r2SCAN+U predicts that Mg2FeSbO6 (space group P21/m, #11) has a bulk over shear modulus of 1.98, a longitudinal sound speed of 7.60 km/s, a transverse sound speed of 4.18 km/s, a mean sound speed of 4.65 km/s, a Debye temperature of 636 K and a minimum lattice thermal conductivity of 1.9 W/(m K).
r²SCAN gives MgRh2Ga (space group P4/mmm) (remark: metallic, and in good metals electrons carry most of the heat) a bulk over shear modulus of 1.90, a longitudinal sound speed of 5.74 km/s, a transverse sound speed of 3.19 km/s, a mean sound speed of 3.55 km/s, a Debye temperature of 440 K and a minimum lattice thermal conductivity of 1.2 W/(m K).
r2SCAN+rVV10 predicts that Ba3SiS5 (space group Pnma) has a bulk over shear modulus of 1.85, a longitudinal sound speed of 4.38 km/s, a transverse sound speed of 2.45 km/s, a mean sound speed of 2.73 km/s, a Debye temperature of 271 K and a minimum lattice thermal conductivity of 0.58 W/(m K).
r²SCAN gives LaNi2GeN (space group Cmcm) (remark: metallic, and in good metals electrons carry most of the heat) a bulk over shear modulus of 2.01, a longitudinal sound speed of 5.62 km/s, a transverse sound speed of 3.07 km/s, a mean sound speed of 3.43 km/s, a Debye temperature of 417 K and a minimum lattice thermal conductivity of 1.1 W/(m K).
r²SCAN predicts that Sc4Ir3Zn (space group R-3m) (remark: metallic, and in good metals electrons carry most of the heat) has a bulk over shear modulus of 2.41, a longitudinal sound speed of 4.81 km/s, a transverse sound speed of 2.49 km/s, a mean sound speed of 2.78 km/s, a Debye temperature of 323 K and a minimum lattice thermal conductivity of 0.83 W/(m K).
r2SCAN+U predicts that InWO4 (space group Cmmm, #65) has a bulk over shear modulus of 2.34, a longitudinal sound speed of 6.38 km/s, a transverse sound speed of 3.33 km/s, a mean sound speed of 3.72 km/s, a Debye temperature of 483 K and a minimum lattice thermal conductivity of 1.4 W/(m K).
r2SCAN+rVV10 gives Bi2Te2Se (space group P21/m, #11) a bulk over shear modulus of 3.31, a longitudinal sound speed of 2.56 km/s, a transverse sound speed of 1.19 km/s, a mean sound speed of 1.34 km/s, a Debye temperature of 124 K and a minimum lattice thermal conductivity of 0.27 W/(m K).
r²SCAN gives ScPd7Ga2 (space group I4/mmm) (remark: metallic, and in good metals electrons carry most of the heat) a bulk over shear modulus of 3.09, a longitudinal sound speed of 4.75 km/s, a transverse sound speed of 2.26 km/s, a mean sound speed of 2.54 km/s, a Debye temperature of 300 K and a minimum lattice thermal conductivity of 0.81 W/(m K).
r²SCAN predicts that La14YSc (space group P4/mmm) has a bulk over shear modulus of 2.11, a longitudinal sound speed of 2.58 km/s, a transverse sound speed of 1.39 km/s, a mean sound speed of 1.55 km/s, a Debye temperature of 140 K and a minimum lattice thermal conductivity of 0.27 W/(m K).
r²SCAN gives Hf3NiRhAuAl3 (space group P-6) (remark: metallic, and in good metals electrons carry most of the heat) a bulk over shear modulus of 1.94, a longitudinal sound speed of 5.00 km/s, a transverse sound speed of 2.77 km/s, a mean sound speed of 3.08 km/s, a Debye temperature of 358 K and a minimum lattice thermal conductivity of 0.89 W/(m K).
r²SCAN predicts that Mg2PtZn3 (space group R-3m, #166) (remark: metallic, and in good metals electrons carry most of the heat) has a bulk over shear modulus of 1.68, a longitudinal sound speed of 4.94 km/s, a transverse sound speed of 2.84 km/s, a mean sound speed of 3.16 km/s, a Debye temperature of 374 K and a minimum lattice thermal conductivity of 0.93 W/(m K).
r2SCAN+rVV10 predicts that KNb2Cl11 (space group P-1) has a bulk over shear modulus of 2.50, a longitudinal sound speed of 2.70 km/s, a transverse sound speed of 1.38 km/s, a mean sound speed of 1.55 km/s, a Debye temperature of 155 K and a minimum lattice thermal conductivity of 0.34 W/(m K).
r2SCAN+rVV10 predicts that C9H15NO7S (space group P1, #1) has a bulk over shear modulus of 1.76, a longitudinal sound speed of 3.91 km/s, a transverse sound speed of 2.22 km/s, a mean sound speed of 2.47 km/s, a Debye temperature of 362 K and a minimum lattice thermal conductivity of 1.1 W/(m K).
r2SCAN+U gives beta-MnTe2O5 a bulk over shear modulus of 2.07, a longitudinal sound speed of 4.33 km/s, a transverse sound speed of 2.35 km/s, a mean sound speed of 2.62 km/s, a Debye temperature of 313 K and a minimum lattice thermal conductivity of 0.81 W/(m K).
r²SCAN predicts that Zn2TiO4 (space group P4322) has a bulk over shear modulus of 2.73, a longitudinal sound speed of 7.07 km/s, a transverse sound speed of 3.50 km/s, a mean sound speed of 3.93 km/s, a Debye temperature of 530 K and a minimum lattice thermal conductivity of 1.6 W/(m K).
r²SCAN gives YbTaO4 (space group P2/c) a bulk over shear modulus of 2.06, a longitudinal sound speed of 5.13 km/s, a transverse sound speed of 2.79 km/s, a mean sound speed of 3.11 km/s, a Debye temperature of 406 K and a minimum lattice thermal conductivity of 1.1 W/(m K).
r²SCAN gives NaLiPbF6 (space group P-31c, #163) a bulk over shear modulus of 1.91, a longitudinal sound speed of 3.50 km/s, a transverse sound speed of 1.94 km/s, a mean sound speed of 2.17 km/s, a Debye temperature of 271 K and a minimum lattice thermal conductivity of 0.73 W/(m K).
r²SCAN predicts that CdZnSeS (space group P3m1) has a bulk over shear modulus of 2.79, a longitudinal sound speed of 4.20 km/s, a transverse sound speed of 2.07 km/s, a mean sound speed of 2.33 km/s, a Debye temperature of 240 K and a minimum lattice thermal conductivity of 0.56 W/(m K).
r²SCAN predicts that Y4ZrAl5 (space group P4/mmm, #123) (remark: metallic, and in good metals electrons carry most of the heat) has a bulk over shear modulus of 2.46, a longitudinal sound speed of 5.05 km/s, a transverse sound speed of 2.60 km/s, a mean sound speed of 2.91 km/s, a Debye temperature of 306 K and a minimum lattice thermal conductivity of 0.71 W/(m K).
r²SCAN gives Zr9Zn4O3 (space group P63/mmc, #194) (remark: metallic, and in good metals electrons carry most of the heat) a bulk over shear modulus of 1.96, a longitudinal sound speed of 5.65 km/s, a transverse sound speed of 3.11 km/s, a mean sound speed of 3.47 km/s, a Debye temperature of 405 K and a minimum lattice thermal conductivity of 1.0 W/(m K).
r²SCAN gives IrPd3Ge4 (space group Pm, #6) (remark: metallic, and in good metals electrons carry most of the heat) a bulk over shear modulus of 2.38, a longitudinal sound speed of 4.75 km/s, a transverse sound speed of 2.47 km/s, a mean sound speed of 2.76 km/s, a Debye temperature of 327 K and a minimum lattice thermal conductivity of 0.85 W/(m K).
r²SCAN predicts that RhPdZn4 (space group C2/m, #12) (remark: metallic, and in good metals electrons carry most of the heat) has a bulk over shear modulus of 3.35, a longitudinal sound speed of 4.65 km/s, a transverse sound speed of 2.15 km/s, a mean sound speed of 2.42 km/s, a Debye temperature of 301 K and a minimum lattice thermal conductivity of 0.87 W/(m K).
r2SCAN+U gives W2O5 (space group P2/m, #10) (remark: metallic, and in good metals electrons carry most of the heat) a bulk over shear modulus of 2.65, a longitudinal sound speed of 6.37 km/s, a transverse sound speed of 3.19 km/s, a mean sound speed of 3.58 km/s, a Debye temperature of 448 K and a minimum lattice thermal conductivity of 1.3 W/(m K).
r2SCAN+rVV10 gives BiSe2 (space group C2/m) a bulk over shear modulus of 1.89, a longitudinal sound speed of 2.73 km/s, a transverse sound speed of 1.52 km/s, a mean sound speed of 1.69 km/s, a Debye temperature of 166 K and a minimum lattice thermal conductivity of 0.35 W/(m K).